Crystal	Symmetry	Method	Remark	Net magnetic moment [μB/formula unit]
ScZn2Sn	P4/mmm	DFT (r2SCAN)	-	0.00
AsS2	P21	r2SCAN+rVV10	-	0.00
MgMn2Cl6	C2/m	HISS	not the ground state	10.00
Nb3Mo3CN5	P3m1	AM05	-	0.01
CrMn2Ni5	I4/mmm	TM	doubtful; another spin order may be lower	6.09
CdBeTe2	Pca21	r2SCAN+rVV10	-	0.00
CsAuSb	C2/m	DFT (r2SCAN)	-	0.00
Ac2O3	Ia-3	r2SCAN+rVV10	-	0.00
AgZrO3	P21/c	DFT (r2SCAN)	-	0.00
LaCoSi	P4/nmm	DFT (r2SCAN)	-	0.38
Ca2FeCrO6	P21/c	r2SCAN+U	-	0.00
Nd2CoO4	I4/mmm	DFT (r2SCAN)	other calculations of this phase find no net moment	8.26